Computed values

Within PET-MAD-S 1.6 (machine-learned potential), CHfZr5 in #8 is found to have a conventional cell volume (14 atoms) of 295.7 Å³ and a volume per atom of 21.12 Å³.
Ba2AuTlO4 in P4/mmm was studied in MACE-MPA-0 (machine-learned potential), where its unit cell volume equals 163.1 Å³ and its number of atoms in the cell equals 8.
Within r2SCAN meta-GGA, IrNi4 in #87 is found to have a unit-cell volume of 114.0 Å³ and a number of formula units Z of 2.
Ge2HfO8Zr in #8 was studied in r2SCAN meta-GGA, where its cell volume V equals 293.3 Å³ and its number of formula units Z equals 2.
Within PET-OMat-S (machine-learned potential), CaGa2In2Ti2 in #44 is found to have a volume of the conventional unit cell of 284.9 Å³ and a number of atoms in the cell of 14.
Within r2SCAN meta-GGA, As2Ir2La in #129 is found to have a unit cell volume of 186.8 Å³ and a number of atoms in the cell of 10.
GaPTa4 in #124 was studied in r2SCAN meta-GGA, where its unit cell volume (12 atoms) equals 193.0 Å³.
Hf3S5Se3Ti in #156 was studied in rev-vdW-DF2, where its unit cell volume equals 267.0 Å³ and its number of atoms in the cell equals 12.
Within MACE-MPA-0 (machine-learned potential), MgCo2P2 in Fmmm is found to have a unit-cell volume of 253.4 Å³, a number of atoms in the cell of 20 and a volume per atom of 12.67 Å³.
AuCo3N in #221 was studied in r2SCAN meta-GGA, where its unit cell volume (5 atoms) equals 55.95 Å³.
C3Y4 in #220 was studied in r2SCAN meta-GGA, where its unit-cell volume (Z = 4) equals 489.2 Å³.
Within optPBE-vdW, GaLaNi in #187 is found to have a unit-cell volume (Z = 1) of 65.19 Å³.